Q: What does r²SCAN+rVV10 give for triclinic ScPSe2S2 (#2) (at 600 K)?
A: The κL along a in a single 100 nm grain is 1.5 W/(m·K), the intragrain lattice thermal conductivity along b for a grain size of 100 nm is 1.1 W/(m·K) and the intragranular κ_lat along the c axis (grain size 100 nm) is 0.37 W/(m·K).

Task: estimate the DFT-r2SCAN result for rhombohedral Mg2ScTaO6 (#146) (at 300 K).
Answer: κL along a in a single 100 nm grain 4.8 W/(m·K), intragrain lattice thermal conductivity along b for a grain size of 100 nm 4.8 W/(m·K) and intragranular κ_lat along the c axis (grain size 100 nm) 4.7 W/(m·K)

Task: estimate the r²SCAN+U result for tetragonal CuFeAlO4 (#91) (at 300 K).
Answer: κL along a in a single 100 nm grain 2.7 W/(m·K), intragrain lattice thermal conductivity along b for a grain size of 100 nm 2.7 W/(m·K) and intragranular κ_lat along the c axis (grain size 100 nm) 2.8 W/(m·K)

Task: estimate the DFT-r2SCAN result for tetragonal KMnP (#129) (at 300 K).
Answer: κL along a in a single 100 nm grain 6.8 W/(m·K), intragrain lattice thermal conductivity along b for a grain size of 100 nm 6.8 W/(m·K) and intragranular κ_lat along the c axis (grain size 100 nm) 1.4 W/(m·K)

Q: What does DFT-r2SCAN give for AgScTe2O8 (Cmmm) (at 300 K)?
A: The κL along a in a single 100 nm grain is 5.2 W/(m·K), the intragrain lattice thermal conductivity along b for a grain size of 100 nm is 2.9 W/(m·K) and the intragranular κ_lat along the c axis (grain size 100 nm) is 6.3 W/(m·K).

Q: What does DFT-r2SCAN give for rhombohedral CaPd(CO3)2 (#148) (at 600 K)?
A: The κL along a in a single 100 nm grain is 2.4 W/(m·K), the intragrain lattice thermal conductivity along b for a grain size of 100 nm is 2.4 W/(m·K) and the intragranular κ_lat along the c axis (grain size 100 nm) is 1.9 W/(m·K).

Task: estimate the DFT-r2SCAN result for triclinic V9S8 (#1) (at 300 K).
Answer: κL along a in a single 100 nm grain 5.8 W/(m·K), intragrain lattice thermal conductivity along b for a grain size of 100 nm 3.5 W/(m·K) and intragranular κ_lat along the c axis (grain size 100 nm) 5.1 W/(m·K)

Q: What does r²SCAN+U give for Bi2NiGaO6 (R3) (at 300 K)?
A: The κL along a in a single 100 nm grain is 2.9 W/(m·K), the intragrain lattice thermal conductivity along b for a grain size of 100 nm is 2.9 W/(m·K) and the intragranular κ_lat along the c axis (grain size 100 nm) is 2.6 W/(m·K).